- IrNi3CuAl5 (110) surface [#99], 8.2 Å slab: LDA (remark: doubtful: it includes the strain energy of another functional's geometry) surface energy per unit area 2.0 J m⁻²
- Ni3Al (trinickel aluminide) [#59], (001) face, 8.6 Å slab: PET-MAD-S 1.6 (machine-learned potential) surface energy per unit area 2.2 J m⁻²
- Ba3Y2O6 (001) surface [#139]: r2SCAN surface energy per unit area 0.7 J m⁻²
- CuAu-type NbIr (101) surface, outermost layer NbIr, subsurface NbIr: r2SCAN surface energy per unit area 2.3 J m⁻²
- Tl2Hg3S4 (20-1) surface [#15], outermost layer S, subsurface Hg and Tl: r2SCAN+rVV10 surface energy per unit area 0.4 J m⁻²
- BiSb3O6 [P21], (001) surface: r2SCAN+rVV10 surface energy per unit area 0.5 J m⁻²
- YIrCu (101) surface [#62]: r2SCAN+rVV10 surface energy per unit area 1.7 J m⁻²
- tetrafluoromethane phase II (11-1) surface: r2SCAN+rVV10 surface energy per unit area 0.1 J m⁻²
- ilmenite-type ZnTiO3 [R-3], (0001) surface: r2SCAN+rVV10 surface energy per unit area 0.9 J m⁻²
- FeCo3Ni3 (10-14) surface [#160]: r2SCAN surface energy per unit area 2.4 J m⁻²
- Na3Ca2BiO6 [Fddd], (001) surface, 14.9 Å film: MACE-MPA-0 (machine-learned potential) surface energy per unit area 0.9 J m⁻²
- CdZn2I6 (110) surface [#7]: r2SCAN+rVV10 surface energy per unit area 0.1 J m⁻²